DFT results

formula; space group; theory; result
Rb₄Cd₄O₂Se₃S; P1, no. 1; HSE; "volume of the unit cell 382.6 Å³; number of atoms in the cell 14"
NiAs-type titanium arsenide; P6₃/mmc, no. 194; r²SCAN; "volume of the unit cell 70.76 Å³; number of atoms in the cell 4"
GeNb3S6; P63/mcm; GGA-PBE; "volume of the unit cell 401.4 Å³; number of atoms in the cell 20; volume per atom 20.07 Å³"
Mg₂CdZnO₄; P4̄m2, no. 115; SCAN; "volume of the unit cell 102.1 Å³; number of atoms in the cell 8"
TiZnBi; I4/mmm; r2SCAN-L; "volume of the unit cell 247.8 Å³; number of atoms in the cell 12; volume per atom 20.65 Å³"
Ga₂TiO₅; C2/c, no. 15; r²SCAN; volume of the unit cell (32 atoms) 323.8 Å³
Ti₂NiGe₂; P2₁/m, no. 11; r²SCAN; volume of the unit cell (Z = 2) 147.2 Å³
Hg₃Zn; Pm3̄m, no. 221; GGA-PBEsol; "volume of the unit cell (4 atoms) 83.92 Å³; volume per atom 20.98 Å³"
CrIr₅; P6̄2m, no. 189; GGA-PBEsol; volume of the unit cell (6 atoms) 81.64 Å³
antifluorite potassium telluride; -; AM05; "volume of the unit cell 547.0 Å³; number of formula units Z 4"
Ba₃ZrSn₂O₉; Cmmm, no. 65; MACE-MPA-0 (machine-learned potential); "volume of the unit cell 447.6 Å³; number of formula units Z 2"
Sn3Te2Se; R32; optPBE-vdW; "volume of the unit cell (hexagonal axes) 574.7 Å³; number of atoms in the cell 18"